{"formula": "Ba2YInO5", "sg": "Cmc21", "xc": "DFT-r2SCAN", "unit cell volume [Å³]": 599.0, "number of formula units Z": 4}
{"formula": "CdInAlSnN4", "sg": "I-4", "xc": "DFT-r2SCAN", "unit cell volume [Å³]": 225.0, "number of formula units Z": 2, "volume per atom [Å³]": 14.06}
{"formula": "InP3", "sg": "R-3m", "xc": "DFT-r2SCAN", "unit cell volume (hexagonal axes, 24 atoms) [Å³]": 489.6}
{"formula": "Cu3AgZn2Si2S8", "sg": "C2", "xc": "DFT-r2SCAN", "unit cell volume [Å³]": 595.7, "number of formula units Z": 2, "volume per atom [Å³]": 18.62}